Simulation summary

We ran TPSS on tetragonal Mg2 Na1 P2 Rb1 (P4mm, #99) and found that its volume of the unit cell (6 atoms) is 153.4 Å³. When tetragonal Al7 As6 Sb1 (I-4m2, #119) is calculated with PET-OMAD-S (machine-learned potential), the volume of the unit cell (28 atoms) is 664.0 Å³. When tetragonal Cr1 Nb8 O7 Ti1 (P4/mmm, #123) is calculated with DFT (r2SCAN), the volume of the unit cell is 221.5 Å³, the number of atoms in the cell is 17 and the volume per atom is 13.03 Å³. When Li4FeNbO6 (C2) is calculated with r²SCAN+U, the volume of the unit cell is 221.3 Å³ and the number of atoms in the cell is 24. When hexagonal Mo1 Zn15 (P-6m2, #187) is calculated with r²SCAN+rVV10, the volume of the unit cell is 224.5 Å³ and the number of formula units Z is 1. When tetragonal ordered In0.4Ga0.6As (I-4m2, #119) is calculated with PBEsol+D3, the volume of the unit cell (20 atoms) is 497.4 Å³. When tetragonal B1 Hg2 Li1 Se4 (I-4, #82) is calculated with hybrid DFT (HSE06), the volume of the unit cell (16 atoms) is 367.4 Å³. We ran TM on cubic Cr1 Fe1 Ga1 Ru1 (F-43m, #216) and found that its volume of the unit cell (Z = 4) is 195.5 Å³ and its volume per atom is 12.22 Å³. When monoclinic Co1 Dy2 Si2 (C2/m, #12) is calculated with DFT (r2SCAN), the volume of the unit cell is 374.6 Å³ and the number of atoms in the cell is 20. We ran r²SCAN0 on A15 V3Ga and found that its volume of the unit cell is 119.3 Å³ and its number of formula units Z is 2. We ran SevenNet-l3i5 (machine-learned potential) on trigonal Ga1 In1 O6 Sc2 (P-3m1, #164) and found that its volume of the unit cell is 126.3 Å³ and its number of atoms in the cell is 10. When monoclinic Al1 In1 S4 Sc8 Se2 (C2/m, #12) is calculated with HISS, the volume of the unit cell is 627.3 Å³ and the number of atoms in the cell is 32. When monoclinic Al1 S1 (C2/m, #12) is calculated with PET-OMAD-S+D3(BJ) (machine-learned potential), the volume of the unit cell is 486.7 Å³ and the number of atoms in the cell is 24. When tetragonal Al1 Cd3 Pt4 (I4/mmm, #139) is calculated with optB86b-vdW, the volume of the unit cell (Z = 2) is 264.1 Å³. When B2 GdZn is calculated with CHGNet 0.3.0 (machine-learned potential), the volume of the unit cell is 47.34 Å³, the number of atoms in the cell is 2 and the volume per atom is 23.67 Å³. We ran r²SCAN+D3(BJ) on monoclinic ordered ZrS1.5Se0.5 (C2/m, #12) and found that its volume of the unit cell is 578.0 Å³, its number of atoms in the cell is 24 and its volume per atom is 24.08 Å³.